Sc2LaSi (Cmcm) by PBEsol → unit cell volume 386.7 Å³, number of atoms in the cell 16
Pd2ZrMg (Fm-3m) by PBEsol → unit cell volume 271.4 Å³, number of atoms in the cell 16
Ti2LaLiO6 (I-42m) by PBEsol → unit cell volume (20 atoms) 222.8 Å³
GaMo (P213) by PBEsol → unit cell volume (Z = 4) 121.2 Å³
SnMo3S7Te (P3m1) by r2SCAN+rVV10 → unit cell volume (12 atoms) 239.8 Å³
Sn7TiO16 (R-3) by r2SCANh → unit cell volume (hexagonal axes, Z = 3) 773.3 Å³
BiAs (R3m) by LDA → unit cell volume (hexagonal axes) 159.9 Å³, number of formula units Z 3, volume per atom 26.65 Å³
RbCs3Se2 (P-4m2) by LDA → unit cell volume 264.3 Å³, number of formula units Z 1